{"formula": "VLiNa₂O₄", "sg": "P-1", "xc": "r²SCAN", "volume of the unit cell (Z = 2) [Å³]": 216.3, "volume per atom [Å³]": 13.52}
{"formula": "C₁₂H₁₁Br₄NO₂", "sg": "P2₁", "xc": "r2SCAN+rVV10", "volume of the conventional unit cell (Z = 2) [Å³]": 711.0}